First-principles data

compound; method; volume of the unit cell [Å³]; number of formula units Z
rutile HfO2; r2SCAN; 75.36; 2